Calculated properties

Within PBEsol, anti-Ruddlesden–Popper Ca₄Bi₂O (+1.5% shear strain between [100] and [001]) is found to have a lowest optical phonon at the zone centre (negative if imaginary) of 59.64 cm⁻¹.

NbFeNiRh (space group Pmmm) was studied in r2SCAN with spin–orbit coupling, where its orbital moments (spins along a, Nb) equals -0.008 μB, its orbital moments (spins along a, Ni) equals 0.002 μB, its orbital moments (spins along c, Nb) equals -0.014 μB and its orbital moments (spins along c, Fe) equals 0.050 μB.

Within PET-MAD-S 1.6 (machine-learned potential), InGa₂Sc₃N₆ (space group Amm2, #38) (-1% biaxial strain in the (001) plane) is found to have an energy relative to the unstrained cell of 2.000 meV/atom and a mean in-plane stress, positive in tension of -2.480 GPa.

Within r2SCAN, Pt₂Ge₃ (space group P6₃/mmc, #194) is found to have a mean Bader basin volume (Pt) of 21.2 Å³ and a mean Bader basin volume (Ge) of 15.5 Å³.

A neutral vacancy on the oxygen sublattice (v_O) in AcVO₄ (space group I4₁/amd, #141) (O-rich) was studied in r2SCAN, where its formation energy equals 5.72 eV.

sodium cuprate(III) (space group C2/m, #12) was studied in HSEsol, where its calculated least direct gap equals 3.00 eV, its density equals 4.44 g/cm³ and its energy above competing phases equals -44 meV/atom.

Within r2SCAN with HSE06 band edges, the aluminum self-interstitial (Alᵢ) in Ba₃AlF₉ (space group Pnma, #62) (in the growth that favours it most) (remark: further charges may be stable) is found to have a formation energy with Fermi level at valence band top (charge -3) of 26.37 eV.

the Ga(010)/LiNbO₃(112̄0) interface was studied in r2SCAN+rVV10 with HSE06 band edges, where its electron barrier equals 0.619 eV.

Y₅Bi₄Te (space group I4/m, #87) was studied in r2SCAN+rVV10, where its states at the Fermi level equals 0.23 per eV per atom.

YIn3Te6 (space group P21/m) was studied in r2SCAN+rVV10, where its calculated least direct gap with spin-orbit coupling equals 0.38 eV.

Within HSE06 with spin–orbit coupling, Ba₂ZnZrS₅ (space group Cmc2₁, #36) is found to have a undoped conductivity over relaxation time (a, 900 K) of 0.00028 ×10¹⁸ per Ω m s, a undoped conductivity over relaxation time (b, 900 K) of 2.3e-05 ×10¹⁸ per Ω m s and a undoped conductivity over relaxation time (c, 900 K) of 9.2e-05 ×10¹⁸ per Ω m s.

Within r2SCAN+U, RbIn₂PuI₆ (space group R3, #146) is found to have a mean Bader basin volume (Rb) of 30.8 Å³, a mean Bader basin volume (In) of 34.1 Å³, a mean Bader basin volume (Pu) of 23.4 Å³ and a mean Bader basin volume (I) of 55.7 Å³.